Cs2TiH4F10 (P21/c)
functional: DFT-r2SCAN
unit cell volume: 505.6 Å³
number of atoms in the cell: 34
volume per atom: 14.87 Å³

C1 N2 Ta2 V1 (No. 40)
functional: DFT-PBEsol
unit cell volume: 257.9 Å³
number of formula units Z: 4

Y4O5 (C2/m)
functional: DFT-r2SCAN
volume of the conventional unit cell (126 atoms): 1932 Å³

Hf3 N4 Ti1 (No. 47)
functional: DFT-r2SCAN
unit-cell volume: 89.21 Å³
number of atoms in the cell: 8
volume per atom: 11.15 Å³

Cs4 Se1 Te5 (No. 8)
functional: DFT-PBE
volume of the conventional unit cell (20 atoms): 944.6 Å³

CoPt3Si8 (Pm-3m)
functional: DFT-r2SCAN
cell volume: 180.2 Å³
number of formula units Z: 1

Mg3 O1 Sn1 (No. 221)
functional: r²SCAN0
cell volume (5 atoms): 80.81 Å³
volume per atom: 16.16 Å³

Cs2 Hf1 Se3 (No. 12)
functional: r²SCAN+rVV10
unit cell volume: 962.9 Å³
number of atoms in the cell: 24

I4 P1 S1 Zr4 (No. 10)
functional: DFT (LDA)
unit cell volume: 248.0 Å³
number of formula units Z: 1
volume per atom: 24.80 Å³

ZrTaW4 (F-43m)
functional: DFT-r2SCAN
unit cell volume (Z = 4): 428.4 Å³

CuPt-ordered Ga₂PAs (No. 160)
functional: DFT-PBEsol
conventional cell volume (hexagonal axes): 256.1 Å³
number of atoms in the cell: 12
volume per atom: 21.34 Å³

Ca3 Se4 Sn1 (No. 123)
functional: MACE-MPA-0 (machine-learned potential)
volume of the unit cell (Z = 1): 216.3 Å³

cesium hexabromotungstate(IV) (No. 225)
functional: MACE-MPA-0 (machine-learned potential)
volume of the conventional unit cell: 1362 Å³
number of atoms in the cell: 36
volume per atom: 37.83 Å³

Ba1 S2 Zn1 (No. 84)
functional: DFT-r2SCAN
unit cell volume: 256.6 Å³
number of formula units Z: 2

C3 Hf1 Mo1 Ti1 (No. 156)
functional: DFT-HSE06
unit-cell volume (Z = 2): 162.7 Å³

AlB2-type yttrium diboride
functional: DFT-r2SCAN
unit cell volume (Z = 1): 36.44 Å³
volume per atom: 12.15 Å³